DFT results

PBEsol predicts that Sc3WRe5 (space group R-3m) has a unit-cell volume (hexagonal axes) of 920.7 Å³ and a number of atoms in the cell of 54.
r²SCAN+rVV10 gives Cs₂RbScBi₂ (space group Ibam) a volume of the unit cell (Z = 4) of 1105 Å³.
PBE predicts that SrHCl (space group P4/nmm) has a cell volume V of 119.8 Å³, a number of atoms in the cell of 6 and a volume per atom of 19.96 Å³.
r2SCAN gives Tb₂O₃ (space group P3̄m1) a cell volume (Z = 1) of 68.60 Å³.
r2SCAN gives Pd₄Pt₄Te (space group I4/mmm) a conventional cell volume of 282.6 Å³, a number of atoms in the cell of 18 and a volume per atom of 15.70 Å³.
TM gives Hg₂SiGeO₆ (space group R3̄) a unit cell volume (hexagonal axes, 30 atoms) of 306.4 Å³.
PBEsol predicts that BaSr (space group I41/amd) has a conventional cell volume of 871.3 Å³, a number of formula units Z of 8 and a volume per atom of 54.46 Å³.
r²SCAN+rVV10 gives Cs2UHfS6 (space group R-3m) a unit cell volume (hexagonal axes, 60 atoms) of 1693 Å³.
r2SCAN gives V3C (space group C2221) a conventional cell volume (16 atoms) of 186.1 Å³.
PBE predicts that SnSO4 (space group C2) has a unit-cell volume of 192.4 Å³, a number of formula units Z of 2 and a volume per atom of 16.03 Å³.
PBE gives PbS (space group P63/mmc) a cell volume V (4 atoms) of 109.1 Å³.
r²SCAN+rVV10 gives CsBCl₃ (space group Pnnm) a conventional cell volume (Z = 4) of 532.2 Å³.
LDA predicts that LiSbTe₂ (space group R3̄m) has a conventional cell volume (hexagonal axes) of 325.2 Å³ and a number of atoms in the cell of 12.
HISS gives CrB₂ (space group P6₃/mmc) a unit cell volume (12 atoms) of 89.37 Å³.
rev-vdW-DF2 gives AlBCSe (space group P3m1) a unit cell volume (Z = 1) of 50.26 Å³ and a volume per atom of 12.57 Å³.
N12 predicts that FePt₂Ag (space group P4/mmm) has a unit-cell volume of 58.73 Å³, a number of atoms in the cell of 4 and a volume per atom of 14.68 Å³.